Calculated properties

r2SCAN, for one domain at 0 K predicts that V2O5 [Pna21] has a size of the longitudinal piezoelectric coefficient d along c of 15.1 pC/N.
r2SCAN, for one domain at 0 K gives Mg₅ScAl₇Si₅N₁₈ [P1] a size of the longitudinal piezoelectric coefficient d along c of 7.6 pC/N.
r2SCAN+rVV10, for one domain at 0 K gives K₅Ti₃O₆F₅ [P2₁] a size of the longitudinal piezoelectric coefficient d along c of 0.0 pC/N.
PBEsol, for one domain at 0 K predicts that CaCO3 [R32] has a size of the longitudinal piezoelectric coefficient d along c of 0.0 pC/N.
r2SCAN, for one domain at 0 K predicts that rhombohedral cesium germanium chloride has a size of the longitudinal piezoelectric coefficient d along c of 14.6 pC/N.
r2SCAN, for one domain at 0 K gives Li3VO4 [P63mc] a size of the longitudinal piezoelectric coefficient d along c of 10.1 pC/N.
r2SCAN+rVV10, for one domain at 0 K gives Li₂HgOBr₂ [Cmc2₁] a size of the longitudinal piezoelectric coefficient d along c of 15.8 pC/N.
r2SCAN+rVV10, for one domain at 0 K gives Ba₄OI₆ [P6₃mc] a size of the longitudinal piezoelectric coefficient d along c of 7.0 pC/N.
r2SCAN+rVV10, for one domain at 0 K predicts that Li₂CdBr₄ [Pmn2₁] has a size of the longitudinal piezoelectric coefficient d along c of 18.6 pC/N.